Simulation summary

| formula | symmetry | functional | result |
|---|---|---|---|
| tetragonal B2PN | P4/mmm, #123 | DFT (PBE) | unit cell volume (Z = 1) 32.73 Å³; volume per atom 8.182 Å³ |
| orthorhombic iron diantimonide (FeSb2) | Pnnm, #58 | DFT (PBEsol) | cell volume V 115.8 Å³; number of formula units Z 2; volume per atom 19.29 Å³ |
| orthorhombic Ho8Cr7O28(NO4) | I222, #23 | HSEsol | cell volume (96 atoms) 1183 Å³ |
| rhombohedral SnGe4Se4Te | R3m, #160 | r2SCAN meta-GGA | unit cell volume (hexagonal axes) 764.4 Å³; number of formula units Z 3 |
| orthorhombic HgScF5 | Immm, #71 | r2SCAN+rVV10 | cell volume V 224.6 Å³; number of formula units Z 2; volume per atom 16.04 Å³ |
| rock-salt boron phosphide | - | GFN1-xTB (tight binding) | unit cell volume 84.84 Å³; number of formula units Z 4 |
| trigonal MgBeSe2 | P3m1, #156 | DFT-LDA | unit-cell volume 82.67 Å³; number of formula units Z 1 |
| Ca2ZrSnO6 | Fm-3m | MACE-MPA-0 (machine-learned potential) | unit cell volume (Z = 4) 557.2 Å³ |
| trigonal In2NSb | P3m1, #156 | r2SCAN meta-GGA | unit cell volume (Z = 3) 274.1 Å³ |
| tetragonal LaSc2ZnN | P4/mmm, #123 | PBEsol+U+D3(BJ) | volume of the conventional unit cell 93.80 Å³; number of formula units Z 1 |
| tetragonal LuZr4 | I4/m, #87 | DFT (PBEsol) | conventional cell volume 229.8 Å³; number of formula units Z 2 |
| triclinic In2SbTe5 | P1, #1 | r2SCAN+rVV10 | unit cell volume (Z = 6) 1704 Å³; volume per atom 35.50 Å³ |